In₁₇.₇Si₉.₅W₆.₈O₆₆ glass / r2SCAN+rVV10 (remark: a learned potential made the glass; this method failed its lab check; its conductivities tend to be low) / AF thermal conductivity at 100 K: 0.344 W/(m·K) / AF thermal conductivity at 150 K: 0.438 W/(m·K) / AF thermal conductivity at 200 K: 0.500 W/(m·K) / AF thermal conductivity at 250 K: 0.542 W/(m·K) / AF thermal conductivity at 400 K: 0.613 W/(m·K) / AF thermal conductivity at 500 K: 0.637 W/(m·K)
barium metatantalate (BaTa₂O₆) (Pmma, orthorhombic), (001) surface plane, terminated by 2 O over Ta₂O₂ / DFT (r2SCAN) / energy of occupied surface states above the valence band maximum: 0.54 eV / mean of the two principal surface stresses (tension positive): 2.4 N/m
Fr₂LiMnO₄ (Cmc2₁, orthorhombic) / r2SCAN+U / electron effective mass me* along the a direction: 1.4 m0
KInSe (Cmcm) / r2SCAN+rVV10 shifted to the HSE06 gap / zero-frequency electronic refractive index: 3.39 / high-frequency dielectric constant: 11.5 / birefringence Δn at long wavelengths: 2.253 / Δn at 589 nm: 1.690 / direct absorption edge (α = 1 μm⁻¹): 0.64 eV
Pt₅Cu₄ (I4/mmm, tetragonal) / DFT (r2SCAN) / ΔEf: -0.1 eV/atom
Zn₂Ge₅(NH₂)₄S₁₀ (I4̄, tetragonal) / hybrid DFT (HSE06) / ΔEf: -0.4 eV/atom
CaCo₂C₂ (I4/mmm, tetragonal) / DFT (r2SCAN) / magnitude of e²qQ/h at the Co site: 8.22 MHz / frequency of the uppermost Co NQR line: 1.76 MHz / Vzz(C): 0.07 ×10²¹ V/m² / quadrupole asymmetry parameter for carbon: 0.00
monazite lanthanum orthophosphate / AM05, Reuss's bound, as under hydrostatic pressure / B0: 104 GPa [expt.: bulk modulus 99 GPa (monazite)]
BaGeF6 (R-3m), As on Ge's site, in the growth that favours it most / r2SCAN with HSE06 band edges / defect formation energy at the valence band maximum (q = +1): -4.37 eV / defect formation energy at the valence band maximum (q = 0): 1.06 eV / defect formation energy at the valence band maximum (q = -1): 6.13 eV
CaNi2Ga2 (I4/mmm) / DFT (r2SCAN) / imaginary part of the dielectric constant due to interband transitions at 3 eV: 8.9 / imaginary part of the dielectric constant due to interband transitions at 5 eV: 4.8
SiO2 (P6322), +2.25% shear strain between [11-20] and [1-100] / r2SCAN+D4 (remark: doubtful: the cells may differ in a second way, such as a distortion that only some of them made, so their differences needn't come from the stated change) / direction-averaged optical dielectric constant: 2.104 [expt.: unstrained SiO2 (amorphous): electronic permittivity 2.13]
Ba₂GeO₂Te₂ (P2₁/m, monoclinic) / r2SCAN+rVV10 / formation energy relative to the convex hull: 82 meV atom⁻¹ / crystal binding energy relative to isolated atoms: 4.72 eV/atom / calculated density: 5.80 g/cm³ / formation energy E_f calculated with spin–orbit coupling (SOC): -1.970 eV/atom
Rb₄OBrI (I4mm, tetragonal), keeping the K₄OBrI lattice / DFT (r2SCAN) (remark: doubtful) / static εr: 7
Cs2PoBr4Cl2 (I4/mmm) / r2SCAN+rVV10 / formation energy relative to the convex hull: 4 meV atom⁻¹ / crystal binding energy relative to isolated atoms: 2.84 eV/atom / calculated density: 4.56 g/cm³ / formation energy E_f calculated with spin–orbit coupling (SOC): -1.394 eV/atom
ZnNbF₆ (C2/m, monoclinic) / r2SCAN shifted to the HSE06 gap / n (λ = 589 nm, E at 47° to a): 1.54 / refractive index (589 nm, 13° from c): 1.55 / refractive index n along [010] at λ = 589 nm: 1.55
KInP2S7 (C2) / DFT (r2SCAN) (remark: without LO-TO splitting) / highest phonon wavenumber at q = 0 (without LO–TO splitting): 610 cm-1
BaPtS₂ (Cmcm, orthorhombic) / HSE06 + spin-orbit coupling / Seebeck tensor component Saa at 600 K without doping: -747 uV/K / Seebeck tensor component Saa at 900 K without doping: -629 uV/K / intrinsic Sbb(600 K): -892 uV/K / intrinsic Sbb(900 K): -660 uV/K / intrinsic Seebeck coefficient along the c axis at 600 K: 188 uV/K / intrinsic Seebeck coefficient along the c axis at 900 K: 124 uV/K
KAlSiS4 (I-4) / r2SCAN+rVV10 shifted to the HSE06 gap / direct absorption edge (α = 1 μm⁻¹): 5.10 eV / calculated absorption edge offset above Eg: 0.09 eV / direct absorption edge (α = 10 μm⁻¹): 5.28 eV / α_dir(589 nm): 0.00 per μm / ideal solar conversion efficiency of a 0.5 micron thick PV cell without phonon-assisted absorption: 0.0 %
Ag₂CdSiTe₂Se₂ (Fmm2, orthorhombic), at a temperature of 300 K / r2SCAN+rVV10 / lattice thermal conductivity: 0.47 W/(m·K) / isotopically pure lattice thermal conductivity: 0.48 W/(m·K) / κph with boundary scattering for 100 nm grains: 0.42 W/(m·K) / lattice thermal diffusivity (D_lat): 0.34 mm²/s / isochoric heat capacity per unit volume: 1.40 MJ/(m³ K) / anharmonic linewidth/frequency (heat-capacity-weighted, %): 7.5
(NH4)2NaCrF6 (Fm-3m) / r2SCAN+U / net magnetization: 0.2 μB per atom
BaAg₂GeSe₂S₂ (C2, monoclinic) / r2SCAN+rVV10 (remark: without LO-TO splitting) / highest phonon wavenumber at q = 0 (without LO–TO splitting): 381 cm-1
Mg2NiAu8 (Immm) / DFT (r2SCAN) / absorption cross section per unit volume of a small sphere in water from 400 to 700 nm: 20 μm²/μm³ / absorption cross section per unit volume of a small sphere in water from 700 to 1350 nm: 3.5 μm²/μm³
LiCaAlF6 (P-31c) / B3LYP / elastic stiffness c33: 108 GPa / elastic stiffness c44: 49.3 GPa / elastic stiffness c66: 37.9 GPa
NaTlBeI₄ (P2₁/m, monoclinic) / r2SCAN+rVV10 / calculated min. direct gap: 3.38 eV / calculated Eg (with SOC): 2.98 eV